DFT results

compound; symmetry; method; √⟨v_F²⟩ [10⁵ m/s]; intraband plasma frequency for a-axis polarisation [eV]; intraband plasma frequency for b-axis polarisation [eV]; ħω_p,c [eV]
AlB2 (aluminum diboride); Cmcm; r2SCAN; 11.83; 5.70; 5.29; 8.14